DFT results

crystal  symmetry  method  result
LaPtCd  P-62m  r²SCAN  conventional cell volume 214.0 Å³; number of atoms in the cell 9
Zr₂V₂GeSi  P4mm, No. 99  PBEsol  cell volume V (6 atoms) 97.09 Å³
Sc₂Fe  I4/mcm, No. 140  PBE  unit cell volume (Z = 4) 226.6 Å³
SrLaCrO4  I4mm  r2SCAN+U  unit-cell volume 186.1 Å³; number of atoms in the cell 14
Ag₆ZnTl  P4/mmm, No. 123  PBE  conventional cell volume (Z = 1) 148.1 Å³; volume per atom 18.51 Å³
InGa₃AlSbAs₄  Cm, No. 8  r²SCAN  conventional cell volume (20 atoms) 502.3 Å³
cubic BaTiO₃  Pm3̄m, No. 221  PET-OMat-S (machine-learned potential)  conventional cell volume (Z = 1) 65.62 Å³
Au4MnWO6  P-1  PBE+U  volume of the conventional unit cell 406.8 Å³; number of formula units Z 2
TaSbO₅  I4mm, No. 107  r2SCAN+rVV10  volume of the unit cell (14 atoms) 256.7 Å³
BaO₂  P2₁/c, No. 14  r²SCAN  volume of the conventional unit cell (Z = 8) 423.4 Å³
Cd₂TeSe  Pmc2₁, No. 26  HSE06  volume of the unit cell 256.6 Å³; number of formula units Z 2
MgLaCuAu  R3m  vdW-DF-cx  cell volume V (hexagonal axes) 261.2 Å³; number of formula units Z 3
PtAuPdCu₃  I4/mmm, No. 139  PET-OMat-S (machine-learned potential)  cell volume V 337.6 Å³; number of formula units Z 4
La₃InS₆  R3, No. 146  r²SCAN  volume of the conventional unit cell (hexagonal axes, 30 atoms) 830.3 Å³
HfZr₃Se₈  C2/m, No. 12  r²SCAN  conventional cell volume 626.1 Å³; number of formula units Z 2; volume per atom 26.09 Å³
Ti4Se5  P-1  r²SCAN  unit cell volume 178.6 Å³; number of atoms in the cell 9
TaZrC₂  P4/mmm, No. 123  LDA  volume of the unit cell (4 atoms) 45.91 Å³; volume per atom 11.48 Å³
Mg₃HgTe₄  P4̄3m, No. 215  HSE06  volume of the unit cell 273.1 Å³; number of formula units Z 1
Ba₂ZnPuO₆  Fm3̄m, No. 225  r²SCAN  cell volume V (40 atoms) 576.0 Å³
Sr₃IrCr₂O₉  C2/c, No. 15  PBE+U  cell volume V 759.6 Å³; number of atoms in the cell 60
Mg₄Cd₂SSe₂Te₃  Cm, No. 8  PET-OMAD-S (machine-learned potential)  unit cell volume (Z = 2) 706.2 Å³; volume per atom 29.43 Å³
Sc₃NiGa₃Ge₂  P6̄2m, No. 189  r²SCAN  cell volume V 151.0 Å³; number of atoms in the cell 9
Nb₄AlN₃  P6₃/mmc, No. 194  SevenNet-l3i5 (machine-learned potential)  unit-cell volume (Z = 2) 204.0 Å³
CaF2-type NiSi₂  -  PET-OMat-S (machine-learned potential)  unit cell volume (12 atoms) 160.1 Å³
Ge₂Te₃  R3̄, No. 148  HSE06  unit cell volume (hexagonal axes, 30 atoms) 1150 Å³
NaSr₂TlCl₆  R3, No. 146  PET-OMAD-S (machine-learned potential)  conventional cell volume (hexagonal axes) 922.1 Å³; number of formula units Z 3
K2LiLuF6  Fm-3m  r2SCAN+rVV10  unit cell volume (Z = 4) 560.8 Å³
GaTeI₇  Cm, No. 8  r2SCAN+D4  cell volume V 851.2 Å³; number of formula units Z 2; volume per atom 47.29 Å³
KZn₂BO₃Cl₂  R32, No. 155  N12  volume of the unit cell (hexagonal axes, Z = 3) 561.7 Å³
MgAg₂In₃  P4̄m2, No. 115  r²SCAN  volume of the conventional unit cell (Z = 1) 140.5 Å³
Mg₂HfV₂O₆  Pnma, No. 62  r2SCAN+U  cell volume 472.6 Å³; number of formula units Z 4; volume per atom 10.74 Å³
3C-SiC  F4̄3m, No. 216  PBEsol  cell volume 82.66 Å³; number of atoms in the cell 8